Simulation summary

r2SCAN run on CaGa₂Mg₄ in P4₂/mnm, #136 finished: volume of the conventional unit cell (14 atoms) = 315.0 Å³
r²SCAN+rVV10 run on Co₃MoSi₅ in P3m1, #156 finished: cell volume (Z = 1) = 116.9 Å³
r2SCAN run on Ba₂Cd₃P in R32, #155 finished: conventional cell volume (hexagonal axes) = 641.0 Å³, number of formula units Z = 3, volume per atom = 35.61 Å³
r2SCAN run on O₃RuSr in P2₁/m, #11 finished: unit cell volume = 125.4 Å³, number of formula units Z = 2
PBEsol run on Cu4CoSi2S7 in C2 (remark: not the ground state) finished: cell volume (28 atoms) = 474.8 Å³
PBEsol run on Co₂Fe₃Pd in P4/mmm, #123 finished: unit cell volume (6 atoms) = 70.98 Å³, volume per atom = 11.83 Å³
r²SCAN+rVV10 run on C₂₀H₃₀Se in C2, #5 finished: volume of the conventional unit cell = 860.9 Å³, number of atoms in the cell = 102, volume per atom = 8.440 Å³
r2SCAN run on Al₃FeMg₂S₈ in Imm2, #44 finished: unit cell volume (28 atoms) = 521.6 Å³, volume per atom = 18.63 Å³